With r2SCAN+rVV10, we obtain for cristobalite-type phosphorus oxynitride (I212121, orthorhombic) a unit-cell volume of 145.8 Å³ and a number of atoms in the cell of 12.
Calculations on cubic Ba2PtZrO6 (Fm-3m, cubic) with r²SCAN yield a unit-cell volume of 553.6 Å³, a number of atoms in the cell of 40 and a volume per atom of 13.84 Å³.
Calculations on Sc2TiNbGe2 (P-4m2) with PET-OMAD-S (machine-learned potential) yield a unit-cell volume of 109.5 Å³ and a number of atoms in the cell of 6.
Calculations on orthorhombic CuZnGaSe3 (C222, orthorhombic) with r²SCAN yield a unit-cell volume of 530.4 Å³ and a number of atoms in the cell of 24.
With r²SCAN, we obtain for trigonal SrLaPt2As2 (P-3m1, trigonal) a unit-cell volume of 138.8 Å³, a number of formula units Z of 1 and a volume per atom of 23.13 Å³.
Calculations on B19 MoRh (Pmma) with PET-MAD-S 1.6 (machine-learned potential) yield a unit-cell volume (4 atoms) of 57.97 Å³.
With r2SCAN+rVV10, we obtain for luzonite-type In3GaAs4 (P-43m) a unit-cell volume (8 atoms) of 213.1 Å³.
With PET-MAD-S 1.6 (machine-learned potential), we obtain for trigonal Ba2SbNbS6 (P-3m1, trigonal) a unit-cell volume of 262.8 Å³ and a number of atoms in the cell of 10.
With r2SCAN+U, we obtain for monoclinic Fe2O(PO4) (C2/c, monoclinic) a unit-cell volume (32 atoms) of 359.7 Å³.
With r²SCAN, we obtain for cubic niobium monoboride (Fm-3m, cubic) a unit-cell volume of 97.92 Å³ and a number of atoms in the cell of 8.
With SevenNet-l3i5 (machine-learned potential), we obtain for tetragonal Ba2F2BrI (P4mm, tetragonal) a unit-cell volume of 173.5 Å³ and a number of atoms in the cell of 6.
With r²SCAN, we obtain for trigonal KNaPH (P3m1, trigonal) a unit-cell volume (4 atoms) of 91.61 Å³.